When V3Mn4Ga intermetallic [Im-3m, no. 229] (double counting: fixed, kelvin: 600) is calculated with PBEsol+DMFT at 600 K with a fixed double counting, paramagnetic, the paramagnet's gap by DMFT is 0.0 eV, the mass enhancement by DMFT is 1.70, the electronic heat capacity coefficient γ by DMFT, per formula unit is 45.5 mJ/(mol K²), the paramagnet's largest lasting local moment along one axis by DMFT is 0.60 μB and the largest instantaneous local moment along one axis by DMFT is 2.04 μB.
When Y3NiSn2 intermetallic [Pnma, no. 62] is calculated with PBEsol+DMFT at 600 K with a fixed double counting, paramagnetic, the paramagnet's gap by DMFT is 0.0 eV, the mass enhancement by DMFT is 1.04, the electronic heat capacity coefficient γ by DMFT, per formula unit is 9.5 mJ/(mol K²), the largest instantaneous local moment along one axis by DMFT is 1.00 μB and the paramagnet's largest lasting local moment along one axis by DMFT is 0.06 μB.